First-principles data

r2SCAN meta-GGA gives the (001) surface of Ba4PdAu (C2/c) (9.5 Å film) a surface energy per unit area of 0.33 J m⁻².